DFT results

formula  symmetry  theory  remark  result
B7NSb6  I-4m2  PBEsol  -  unit cell volume (28 atoms) 450.3 Å³
C1 F1 La2  Fd3̄m, no. 227  r2SCAN  -  unit cell volume 1254 Å³; number of atoms in the cell 64
Cu1 Hf3 Pt1 Zr3  R3, no. 146  HSE06  -  cell volume (hexagonal axes, Z = 3) 478.4 Å³
Ge3 Sn1 Ta4  Pm, no. 6  HSE06  -  unit cell volume 151.7 Å³; number of formula units Z 1
Cl1 P2 Sr1 Ta1  Ima2, no. 46  PBEsol  -  unit cell volume 455.1 Å³; number of formula units Z 4
In4 S1 Se3  P6̄m2, no. 187  PET-MAD-S 1.6+D3(BJ) (machine-learned potential)  -  unit cell volume 455.1 Å³; number of formula units Z 2
Cs2PbTe3  Pnma  r²SCAN+rVV10  -  cell volume V (24 atoms) 1029 Å³; volume per atom 42.87 Å³
HgIn2Te4  P-42m  r²SCAN+D3(BJ)  -  cell volume V (Z = 1) 247.7 Å³
Cd5 Mg1 S2 Te4  P3m1, no. 156  SOGGA  -  volume of the conventional unit cell 364.0 Å³; number of atoms in the cell 12; volume per atom 30.33 Å³
L12 TiCo₃  Pm3̄m, no. 221  MEAM (force field)  -  conventional cell volume (4 atoms) 46.85 Å³
monoclinic ZrO2  P21/c  LDA  -  volume of the unit cell (Z = 4) 135.9 Å³; volume per atom 11.32 Å³
Al1 Hf4 N4  I4/m, no. 87  r²SCAN-L  -  unit-cell volume 220.2 Å³; number of formula units Z 2
Mg1 O3 Zn2  Cm, no. 8  PBEsol  -  cell volume 284.5 Å³; number of formula units Z 4
Au3 In2 Sb5  R3m, no. 160  PBEsol  doubtful  volume of the unit cell (hexagonal axes, 30 atoms) 921.6 Å³
O3 Sn1 Sr1  Imma, no. 74  r2SCAN  -  unit cell volume 265.2 Å³; number of formula units Z 4
β-MoGe₂  I4/mmm, no. 139  LDA  -  volume of the conventional unit cell 87.17 Å³; number of formula units Z 2